Computed values

We ran r2SCAN meta-GGA on CsVP2 [Fd-3m, cubic] (remark: without LO-TO splitting) and found that its highest-frequency Γ mode without LO–TO splitting is 520 cm^-1.
When BeCd6Te7 [R3, rhombohedral] is calculated with optPBE-vdW, the orientationally averaged effective hole mass (harmonic average) is 0.172 m₀.
When Cd4Zn3Te7 [R3m, rhombohedral] is calculated with r2SCAN meta-GGA, the electron band mass is 0.10 m₀.
We ran r2SCAN meta-GGA on LaCoIr2Ga4 [R-3m] and found that its absolute value of the spin moment μ_S at the Co site (SOC included) is 1.13 μ_B.